DFT results

When CsZnTiOF5 (space group Imma) is calculated with r²SCAN, the electron mass (along a) is 0.67 m_e and the electron mass (along c) is 35 m_e. When the 193Ir Mössbauer spectrum of Ir4NbY2Si3 (space group P-4m2) is calculated with r²SCAN, the mean isomer shift against Ir metal is 0.83 mm/s. We ran r2SCAN+rVV10 with HSE06 band edges on the MgS (100) (Fm-3m)/AlInN2 (010) (Pmc2_1) [wurtzite (10-10)] heterojunction and found that its valence offset (film less substrate) is 0.0607 eV and its conduction offset (film less substrate) is 1.38 eV. We ran r²SCAN on Al12ZnMg3 (space group P4/mmm) and found that its absorption of a small sphere in water (400 to 700 nm) is 3.4 μm²/μm³ and its absorption of a small sphere in water (700 to 1350 nm) is 1.5 μm²/μm³.